## TiSn$_4$O$_{10}$ (P-1)
r2SCAN results
DOS effective mass m$_d$* of the conduction band: 2.2 m0
effective density of states at the conduction band edge at 300 K: 8.2e+19 cm⁻³
energy separation between the two lowest conduction bands: 0.20 eV
hole effective mass: 1.8 m0
valence band DOS mass: 1.6 m0
hole effective density of states (Nv) at 300 K: 5.3e+19 cm⁻³

## Fm-3m ErAs(100) on R3m MoS2(0001)
r2SCAN+rVV10 results
remark: this method failed a lab check: work of separation
separation work: 0.43 J/m2

## Ca2ZrIr4Ga3 (P-4m2)
r2SCAN results
electronic DOS at the Fermi energy: 0.55 per eV per atom

## LaCo$_2$SnSb (P4/nmm), Mössbauer signal from 119Sn nuclei
r2SCAN results
δ$_{IS}$ (Sn, rel. to CaSnO$_3$ or SnO$_2$): 1.71 mm/s
quadrupole splitting ΔE$_Q$ of Sn: 0.89 mm/s
Sn-site V$_{zz}$: -10.7 ×10²¹ V/m²
η$_Q$(Sn): 0.00

## SrIn$_2$Sn$_6$ (Cmmm)
r2SCAN results
V/N: 28.4 Å3/atom

## Sc$_2$CoGe$_3$ (Cm)
r2SCAN results
Ge 4p electron count per atom (filled states): 2.9
centre of gravity of the occupied Ge 4p states with respect to the Fermi energy: -3.50 eV

## Ba$_2$GeTe$_2$Se$_2$ (P2$_1$/m), N at the Se position (N$_\text{Se}$)
r2SCAN+rVV10 with HSE06 band edges results
remark: further charges may be stable
zero-phonon energy for electron capture at a centre of charge 0: 1.13 eV
structural relaxation energy after a defect of charge 0 captures an electron: 0.69 eV
mean phonon energy E$_{ph}$ for capture of an electron by the 0 charge state: 22 meV
lower-bound Huang-Rhys factor for capture of an electron by the defect with charge 0: 31.8
classical electron capture barrier for charge state 0: 0.07 eV

## Ta$_3$W$_3$N$_4$ (P4mm)
r2SCAN results
V/N: 11.6 Å3/atom

## Pb$_2$SiGe$_2$C (P3m1)
HSE06 results
elastic stiffness coefficient c$_{33}$: 122.5 GPa
elastic stiffness coefficient c$_{44}$: 30.31 GPa
highest Γ-point phonon frequency of the simulation cell: 598.5 1/cm
E$_{mix}$ (ref. Pb$_2$SiGe$_3$ and Pb$_2$SiC$_3$, both P3m1): 88.09 meV atom⁻¹
ν (Hill average): 0.271
polycrystalline longitudinal sound velocity: 3.917 km s⁻¹

## GdRu2P2 (I4/mmm), (001) surface, ending in half a plane of Gd over P
r2SCAN results
E$_{vac}$ − E$_F$: 2.58 eV

## Ti$_3$InN (110)/cubic cadmium sulfide (110)
r2SCAN+rVV10 results
remark: this method failed a lab check: work of separation
separation work: 2.91 J/m2

## Al$_6$Ge$_5$ (10-11)/CaSnF$_6$ (01-12)
r2SCAN+rVV10 results
closest atomic contact across the interface: 1.74 Å
potential step due to the interface dipole: 0.525 eV